Computed values

Cu₂STe in P-4m2 (+1.6% equibiaxial strain in (100)) was studied in PBEsol+DMFT, where its Sommerfeld parameter γ equals 5.296 mJ/(mol K²).

WMo2NbO8 in P2/m (on the lattice of WMo2VO8) was studied in PBEsol+DMFT, where its Sommerfeld parameter γ equals 22.50 mJ/(mol K²).

NbMo4Co in F-43m was studied in PBEsol+DMFT (remark: not the ground state), where its Sommerfeld parameter γ equals 23.826 mJ/(mol K²).

Within PBEsol+DMFT, CoPtAs in F-43m is found to have a Sommerfeld parameter γ of 11.682 mJ/(mol K²).

Within PBEsol+DMFT, SnCo₂SeS₂ in C2/m is found to have a Sommerfeld parameter γ of 6.288 mJ/(mol K²).

Within PBEsol+DMFT, the (110) facet of Cr₃GaC in Cmcm (thickness t = 5.4 Å) is found to have a Sommerfeld parameter γ of 29.060 mJ/(mol K²).

Within PBEsol+DMFT, Ca₃CoC₄ in C2/m is found to have a Sommerfeld parameter γ of 18.296 mJ/(mol K²).

Within PBEsol+DMFT, Co₃Ni in Pm-3m (under 6 GPa) is found to have a Sommerfeld parameter γ of 72.60 mJ/(mol K²).